DFT results

SevenNet-l3i5 (machine-learned potential) predicts that Sr2NbZrO6 in P4/mmm has a unit cell volume of 142.2 Å³, a number of atoms in the cell of 10 and a volume per atom of 14.22 Å³.

GGA-PBEsol gives InPd<sub>6</sub>Gd<sub>2</sub> in P-3m1 a cell volume V of 166.7 Å³, a number of formula units Z of 1 and a volume per atom of 18.52 Å³.

PBE+D3(BJ) gives Mo<sub>2</sub>S<sub>3</sub>Te in P2<sub>1</sub>/m a volume of the conventional unit cell (12 atoms) of 229.2 Å³ and a volume per atom of 19.10 Å³.

r²SCAN predicts that HfPb<sub>2</sub>Ba<sub>4</sub>O<sub>8</sub> in I4/mmm has a unit cell volume (Z = 2) of 594.9 Å³.

r2SCAN+rVV10 predicts that AlZn<sub>2</sub>Cd<sub>2</sub>LiS<sub>6</sub> in I-42d has a cell volume of 1013 Å³ and a number of atoms in the cell of 48.

r2SCAN+rVV10 predicts that Cs3Rb5(SeH)4I4 in R3m has a cell volume (hexagonal axes) of 2301 Å³ and a number of formula units Z of 3.

GGA-PBE predicts that NbSiCSn in P3m1 has a unit cell volume of 137.2 Å³ and a number of formula units Z of 2.

r²SCAN gives Al<sub>3</sub>CoIr<sub>2</sub>Ti<sub>3</sub> in P-62m a cell volume (Z = 1) of 131.6 Å³.

r2SCAN+D3(BJ) predicts that VGaNaO<sub>4</sub> in I-4 has a conventional cell volume (Z = 2) of 205.9 Å³.

PET-OMat-S (machine-learned potential) gives TiMnCo6 in P4/mmm a volume of the unit cell of 86.04 Å³, a number of atoms in the cell of 8 and a volume per atom of 10.75 Å³.

MACE-MPA-0 (machine-learned potential) gives InCu<sub>2</sub> in I4/mmm a conventional cell volume (6 atoms) of 91.92 Å³ and a volume per atom of 15.32 Å³.

GGA-PBEsol predicts that Ga<sub>2</sub>Sc<sub>3</sub>Na<sub>3</sub>N<sub>6</sub> in P-6 has a volume of the unit cell of 184.2 Å³ and a number of formula units Z of 1.

r²SCAN gives GaV<sub>4</sub>C<sub>2</sub> in Cmcm a conventional cell volume (Z = 4) of 313.3 Å³.

DFT-LDA predicts that Pd<sub>7</sub>Sb in Fm-3m has a unit-cell volume (Z = 4) of 472.3 Å³.

r²SCAN predicts that ZnSnN<sub>2</sub> (zinc tin nitride) in Pm has a cell volume V (Z = 3) of 161.6 Å³.

r2SCAN+rVV10 gives Ag2CdCl4 in I-42m a unit cell volume (14 atoms) of 366.0 Å³ and a volume per atom of 26.14 Å³.

PET-MAD-S 1.6 (machine-learned potential) gives PdZnP4 in Pc a cell volume V of 204.3 Å³ and a number of atoms in the cell of 12.

r²SCAN predicts that ZnTiF<sub>6</sub> (zinc hexafluorotitanate) in R-3 has a cell volume V (hexagonal axes, Z = 3) of 310.1 Å³ and a volume per atom of 12.92 Å³.

N12 gives SnSb (tin antimonide) in Pmna a unit cell volume of 433.3 Å³ and a number of formula units Z of 8.

CHGNet 0.3.0 (machine-learned potential) predicts that Pd<sub>8</sub>TeS in P-4 has a unit cell volume (10 atoms) of 163.6 Å³ and a volume per atom of 16.36 Å³.

PET-OMat-S (machine-learned potential) gives Al<sub>4</sub>Co<sub>4</sub>NbTaTi<sub>2</sub> in Cm a unit cell volume of 338.5 Å³ and a number of atoms in the cell of 24.

r²SCAN predicts that In<sub>4</sub>Eu in C2/m has a unit cell volume (Z = 4) of 556.4 Å³.

MS-PBEl predicts that K<sub>2</sub>RbCsI<sub>4</sub> in P2/m has a unit-cell volume of 434.9 Å³ and a number of formula units Z of 1.

r²SCAN gives HfSiO<sub>4</sub> (hafnium silicate) in P-42<sub>1</sub>m a cell volume of 120.7 Å³, a number of formula units Z of 2 and a volume per atom of 10.06 Å³.

PET-MAD-S 1.6 (machine-learned potential) predicts that Mg<sub>2</sub>CaSe<sub>3</sub> in Immm has a unit-cell volume (12 atoms) of 269.5 Å³ and a volume per atom of 22.46 Å³.

DFT-LDA gives RbP3 in I4/mcm a cell volume of 470.3 Å³, a number of atoms in the cell of 16 and a volume per atom of 29.39 Å³.

GGA-PBEsol gives Pd<sub>5</sub>TcSc<sub>6</sub> in Cmmm a volume of the unit cell (24 atoms) of 411.4 Å³.

r²SCAN predicts that Sn<sub>2</sub>AuRh in P-3m1 has a conventional cell volume of 82.60 Å³ and a number of formula units Z of 1.

MS-B86bl predicts that AlPd<sub>3</sub>Ca<sub>2</sub> in R-3m has a unit cell volume (hexagonal axes) of 344.6 Å³, a number of formula units Z of 3 and a volume per atom of 19.14 Å³.

PET-MAD-S 1.6 (machine-learned potential) predicts that TiZr<sub>3</sub>Si<sub>4</sub> in Cm has a unit-cell volume (16 atoms) of 272.6 Å³.

r²SCAN gives ZnAgF<sub>3</sub> in Pnma a volume of the unit cell (20 atoms) of 248.8 Å³ and a volume per atom of 12.44 Å³.

SOGGA predicts that Cu<sub>4</sub>Pd<sub>3</sub>Zn in Im-3m has a unit cell volume (16 atoms) of 203.4 Å³.